DFT results

epsilon-FeSi (space group P213) was studied in DFT (r2SCAN), where its unit cell volume equals 85.45 Å³ and its number of atoms in the cell equals 8.

tetragonal In6P5As (space group P-4m2) was studied in GFN1-xTB (tight binding), where its unit cell volume equals 322.1 Å³ and its number of atoms in the cell equals 12.